LaMg2 in #194 was studied in DFT-r2SCAN, where its (ρλ)_max (worst transport axis) equals 27.4 ×10⁻¹⁶ Ω m².